DFT results

formula  symmetry  case  functional  remark  formation energy [eV/atom]  expt.
Ba$_{2}$N  #166  -  MACE-MPA-0 (machine-learned potential)  -  -0.4  -
body-centered tetragonal Ga  -  without spin polarization  r2SCAN meta-GGA  -  0.1  -
CaNi2P2  I4/mmm  -  r2SCAN meta-GGA  -  -0.9  -
TeO$_{2}$  #33  -  r²SCAN+rVV10  -  -1.0  TeO2 (P41212): formation enthalpy = -77.58 kcal/mol (291 K)
NbTi$_{3}$N$_{4}$  #65  -  DFT (PBE)  -  -1.8  -
Zr2Te4O11Br2  P-1  -  r²SCAN+rVV10  -  -1.9  -
Li3Pb7  P63mc  -  r2SCAN meta-GGA  -  -0.1  -
BHS  #82  -  r2SCAN meta-GGA  -  -0.3  -
LaFeIrSi2  I-4m2  -  r2SCAN meta-GGA  -  -0.8  -
Rb$_{2}$TiMoF$_{6}$  #225  -  DFT (PBE)  -  -2.3  -
HgUO$_{4}$  #65  -  r²SCAN+rVV10  -  -2.3  -
Zr(BO$_{3}$)F  #11  -  HSE06 hybrid DFT  -  -3.2  -
ZrSiC$_{2}$  #160  -  DFT (PBE)  doubtful: it includes the strain energy of another functional's geometry  0.0  -
ZrPtSi  #62  -  r²SCAN+D4  -  -1.2  -
thallium mercury tin telluride (Tl2HgSnTe4)  I-42m  -  r²SCAN+rVV10  -  -0.3  -
Ti$_{2}$CSi  #31  -  PET-OMat-S (machine-learned potential)  -  -0.5  -
BaTeO3  P21/m  -  DFT (PBE)  -  -1.9  -
ThOSe  #129  -  r²SCAN+rVV10  -  -3.3  -
K$_{2}$TiS$_{3}$  #63  -  r2SCAN meta-GGA  -  -1.6  -
CsI$_{2}$Br  #62  -  r²SCAN+rVV10  -  -1.1  -
Li$_{7}$Fe$_{2}$O$_{2}$Cl$_{9}$  #71  -  r2SCAN meta-GGA  -  -1.9  -
TaWVRu  #216  -  MACE-MPA-0 (machine-learned potential)  -  -0.1  -
Li$_{2}$NiCuH$_{6}$  #225  -  r2SCAN meta-GGA  -  -0.2  -
CsYCdSe$_{3}$  #63  -  r2SCAN meta-GGA  -  -1.6  -
Na$_{2}$CdGe  #194  -  r2SCAN meta-GGA  -  -0.2  -
V$_{2}$C  #58  -  r2SCAN meta-GGA  -  -0.6  V2C (phase not stated): formation enthalpy = -147.5 kJ/mol (298 K)
BiBeO$_{2}$Cl  #20  -  r²SCAN+rVV10  -  -1.9  -
Tl$_{4}$MoO$_{5}$  #79  -  r2SCAN meta-GGA  -  -1.3  -
tetragonal TlInSe2  I4/mcm  -  PET-OMAD-S (machine-learned potential)  -  -0.5  -
Mg$_{3}$Pd$_{3}$SnSb$_{2}$  #119  -  r2SCAN meta-GGA  -  -0.6  -
NiPt$_{3}$Al$_{4}$  #229  -  DFT (PBEsol)  -  -0.9  -
RbAuBr$_{3}$Cl  #2  -  r²SCAN+rVV10  -  -0.9  -